Calculated properties

monoclinic PdSe₂O₆ [P2₁/c, no. 14] / r²SCAN / energy above hull 0.0 meV/atom / cohesive energy 3.60 eV/atom / density 4.61 g/cm³